Calculated properties

Q: What does DFT (r2SCAN) give for beryllium diphosphide (C2/c, monoclinic)?
A: The rigidity modulus is 77.6 GPa, the Young's modulus is 183 GPa, the negative ratio of transverse to axial strain is 0.18, the mass per unit volume is 2.49 g cm⁻³, the B is 94.7 GPa and the Ranganathan–Ostoja-Starzewski anisotropy index is 0.21.
In the lab, BeP2 (phase not stated) shows a density of 2.49 g/cm³.

Task: estimate the DFT (r2SCAN) result for Ru2 Ta1 Y1 (P4/mmm, tetragonal).
Answer: rigidity modulus 77.0 GPa, Young's modulus 201 GPa, negative ratio of transverse to axial strain 0.31, mass per unit volume 11.1 g cm⁻³, B 174 GPa and Ranganathan–Ostoja-Starzewski anisotropy index 0.30

Task: estimate the r2SCAN+rVV10 result for Au1 Ba1 P1 (Cmcm, orthorhombic).
Answer: rigidity modulus 21.7 GPa, Young's modulus 55.8 GPa, negative ratio of transverse to axial strain 0.29, mass per unit volume 7.43 g cm⁻³, B 42.2 GPa and Ranganathan–Ostoja-Starzewski anisotropy index 1.8

Task: estimate the DFT (r2SCAN) result for Al8 Cr4 Nb1 (I4/mmm, tetragonal).
Answer: rigidity modulus 87 GPa and Young's modulus 207 GPa

Q: What does DFT (r2SCAN) give for Zr3CBi (Cmcm)?
A: The rigidity modulus is 64.8 GPa, the Young's modulus is 166 GPa, the negative ratio of transverse to axial strain is 0.28, the mass per unit volume is 8.42 g cm⁻³, the B is 119 GPa and the Ranganathan–Ostoja-Starzewski anisotropy index is 1.4.

Task: estimate the DFT (r2SCAN) result for Au1 Fe2 N1 Ni1 (P4/mmm, tetragonal).
Answer: rigidity modulus 80.0 GPa, Young's modulus 210 GPa, negative ratio of transverse to axial strain 0.32, mass per unit volume 10.8 g cm⁻³, B 189 GPa and Ranganathan–Ostoja-Starzewski anisotropy index 0.04

Q: What does r2SCAN+U give for Tl2CuO4 (I41/a)?
A: The rigidity modulus is 32 GPa and the Young's modulus is 86 GPa.

Task: estimate the DFT (r2SCAN) result for Co2 Mn1 Pt8 (C2/m, monoclinic).
Answer: rigidity modulus 82.4 GPa, Young's modulus 220 GPa, negative ratio of transverse to axial strain 0.34, mass per unit volume 17.9 g cm⁻³, B 225 GPa and Ranganathan–Ostoja-Starzewski anisotropy index 0.76

Q: What does r2SCAN+rVV10 give for C9H18ClN (P2_1, monoclinic)?
A: The rigidity modulus is 4.8 GPa, the Young's modulus is 13.0 GPa, the negative ratio of transverse to axial strain is 0.34, the mass per unit volume is 1.24 g cm⁻³, the B is 13.3 GPa and the Ranganathan–Ostoja-Starzewski anisotropy index is 2.8.

Task: estimate the DFT (r2SCAN) result for AgIn2Ga (P4/mmm).
Answer: rigidity modulus 13.4 GPa, Young's modulus 37.4 GPa, negative ratio of transverse to axial strain 0.39, mass per unit volume 7.98 g cm⁻³, B 57.8 GPa and Ranganathan–Ostoja-Starzewski anisotropy index 0.53

Task: estimate the DFT (r2SCAN) result for B4 Mg1 Sc1 (Immm, orthorhombic).
Answer: rigidity modulus 169 GPa, Young's modulus 383 GPa, negative ratio of transverse to axial strain 0.14, mass per unit volume 3.17 g cm⁻³, B 173 GPa and Ranganathan–Ostoja-Starzewski anisotropy index 0.40

Task: estimate the DFT (r2SCAN) result for Au1 In1 Y1 (P-62m, hexagonal).
Answer: rigidity modulus 45.0 GPa, Young's modulus 116 GPa, negative ratio of transverse to axial strain 0.29, mass per unit volume 9.74 g cm⁻³, B 92.7 GPa and Ranganathan–Ostoja-Starzewski anisotropy index 1.1

Q: What does DFT (r2SCAN) give for sodium indium double tungstate (P2/c, monoclinic)?
A: The rigidity modulus is 45.8 GPa, the Young's modulus is 118 GPa, the negative ratio of transverse to axial strain is 0.29, the mass per unit volume is 7.10 g cm⁻³, the B is 92.0 GPa and the Ranganathan–Ostoja-Starzewski anisotropy index is 0.96.
Measurements on it find a density of 7.13 g/cm³.

Q: What does DFT (r2SCAN) give for Sc3 Se1 Te1 (P2_1/m, monoclinic)?
A: The rigidity modulus is 33.1 GPa, the Young's modulus is 86.0 GPa, the negative ratio of transverse to axial strain is 0.30, the mass per unit volume is 5.02 g cm⁻³, the B is 69.1 GPa and the Ranganathan–Ostoja-Starzewski anisotropy index is 1.3.

Task: estimate the DFT (r2SCAN) result for Ag3 Ba4 Ga1 (Pmm2, orthorhombic).
Answer: rigidity modulus 9.5 GPa, Young's modulus 25.1 GPa, negative ratio of transverse to axial strain 0.32, mass per unit volume 5.41 g cm⁻³, B 22.8 GPa and Ranganathan–Ostoja-Starzewski anisotropy index 0.44

Q: What does r2SCAN+rVV10 give for epsilon-indium(II) selenide?
A: The rigidity modulus is 15.4 GPa, the Young's modulus is 39.1 GPa, the negative ratio of transverse to axial strain is 0.27, the mass per unit volume is 5.47 g cm⁻³, the B is 25.1 GPa and the Ranganathan–Ostoja-Starzewski anisotropy index is 1.2.
Experimentally, InSe (phase not stated) has a density of 5.55 g/cm³. Experimentally, InSe (γ, R3m) has a bulk modulus of 24 GPa (single crystal, single-crystal XRD).

Task: estimate the DFT (r2SCAN) result for In4 O8 Sr1 Y1 (R3m, rhombohedral).
Answer: rigidity modulus 34.5 GPa, Young's modulus 95.0 GPa, negative ratio of transverse to axial strain 0.38, mass per unit volume 6.00 g cm⁻³, B 127 GPa and Ranganathan–Ostoja-Starzewski anisotropy index 0.35

Task: estimate the DFT (r2SCAN) result for lithium boronitride (P4_2/mnm, tetragonal).
Answer: rigidity modulus 51.7 GPa, Young's modulus 126 GPa, negative ratio of transverse to axial strain 0.22, mass per unit volume 1.78 g cm⁻³, B 69.9 GPa and Ranganathan–Ostoja-Starzewski anisotropy index 0.72
When Li3BN2 (α, tetragonal, P42212) is measured, the density is 1.747 g/cm³ (calculated from X-ray cell).

Task: estimate the DFT (r2SCAN) result for Ca1 Mg1 Y1 (P4/nmm, tetragonal).
Answer: rigidity modulus 20 GPa and Young's modulus 49 GPa

Q: What does DFT (r2SCAN) give for Ir2 Nb1 Ti3 (Cmmm, orthorhombic)?
A: The rigidity modulus is 96.4 GPa, the Young's modulus is 251 GPa, the negative ratio of transverse to axial strain is 0.30, the mass per unit volume is 11.2 g cm⁻³, the B is 208 GPa and the Ranganathan–Ostoja-Starzewski anisotropy index is 0.07.

Q: What does DFT (r2SCAN) give for As1 Cu1 Te1 (P2_13, cubic)?
A: The rigidity modulus is 13 GPa and the Young's modulus is 36 GPa.

Task: estimate the DFT (r2SCAN) result for triclinic Mn4Al11.
Answer: rigidity modulus 79 GPa and Young's modulus 185 GPa

Task: estimate the DFT (r2SCAN) result for Mn1 Se4 Sn1 Zn1 (Imma, orthorhombic).
Answer: rigidity modulus 25.8 GPa, Young's modulus 68.1 GPa, negative ratio of transverse to axial strain 0.32, mass per unit volume 5.54 g cm⁻³, B 62.1 GPa and Ranganathan–Ostoja-Starzewski anisotropy index 0.91

Task: estimate the r2SCAN+U result for Mn1 O4 Sc2 (Fd-3m, cubic).
Answer: rigidity modulus 68.4 GPa, Young's modulus 179 GPa, negative ratio of transverse to axial strain 0.31, mass per unit volume 4.01 g cm⁻³, B 157 GPa and Ranganathan–Ostoja-Starzewski anisotropy index 0.32